DFT results

According to r²SCAN, Mg₄YCa₃ [P4/mmm, No. 123] has a 4d-projected electron count per Y site in the occupied bands of 2.6 and an Y 4d-band center vs. E_F (occupied states) of -1.06 eV.